At the HSE06 + SOC level, mobile holes (h⁺) in LaMg3Sb3 (R-3) shows a thermopower at 300 K for a doping level of 1e+18 cm⁻³ of 347 uV/K, a thermopower at 300 K for a doping level of 1e+19 cm⁻³ of 169 uV/K and a thermopower at 300 K for a doping level of 1e+20 cm⁻³ of 70 uV/K.
At the r2SCAN + SOC level, electron carriers in rhombohedral double perovskite Ba2BiTaO6 shows a thermopower at 300 K for a doping level of 1e+18 cm⁻³ of -514 uV/K, a thermopower at 300 K for a doping level of 1e+19 cm⁻³ of -318 uV/K, a thermopower at 300 K for a doping level of 1e+20 cm⁻³ of -146 uV/K and a thermopower at 300 K for a doping level of 1e+21 cm⁻³ of -50 uV/K.
At the r2SCAN + SOC level, electrons in Al7S10 (R32) shows a thermopower at 300 K for a doping level of 1e+18 cm⁻³ of -563 uV/K, a thermopower at 300 K for a doping level of 1e+19 cm⁻³ of -366 uV/K, a thermopower at 300 K for a doping level of 1e+20 cm⁻³ of -181 uV/K and a thermopower at 300 K for a doping level of 1e+21 cm⁻³ of -30 uV/K.
At the r2SCAN + SOC level, electron carriers in CaP (P-62m) (remark: The undoped crystal's own electrons and holes change the coefficient by 10 μV/K or more up to 10¹⁸ per cm³ at 600 K and up to 10¹⁹ at 900 K, and the second set's often at heavier doping and lower temperature too. Those values hang on the gap, and on giving electrons and holes the same relaxation time. r2SCAN usually makes a gap too narrow. HSE06 gives these bands a gap of 0.97 eV) shows a thermopower at 300 K for a doping level of 1e+18 cm⁻³ of -485 uV/K, a thermopower at 300 K for a doping level of 1e+19 cm⁻³ of -291 uV/K, a thermopower at 300 K for a doping level of 1e+20 cm⁻³ of -130 uV/K and a thermopower at 300 K for a doping level of 1e+21 cm⁻³ of -54 uV/K.